Computed values

fcc Ir, -0.8% biaxial strain parallel to (111); r2SCAN; resistivity–mean free path product in the basal plane: 3.733 10⁻¹⁶ Ω m²; ρλ along the c-axis: 3.650 10⁻¹⁶ Ω m²; strain energy: 4.709 meV atom⁻¹; mean in-plane normal stress in the tension-positive convention: -6.859 GPa